crystal	space group	functional	result
Al2CaTe4	Cccm	r2SCAN+rVV10	unsigned quadrupole coupling constant (QCC) of Al 1.64 MHz; highest NQR transition frequency for Al 0.459 MHz
InRuSc4	C2/c	r2SCAN	unsigned quadrupole coupling constant (QCC) of In 170 MHz; highest NQR transition frequency for In 27.8 MHz